We ran r2SCAN meta-GGA on CF-type monocalcium aluminate and found that its ⟨V_Bader⟩(Ca) is 10.1 Å^3, its ⟨V_Bader⟩(Al) is 3.3 Å^3 and its ⟨V_Bader⟩(O) is 12.3 Å^3.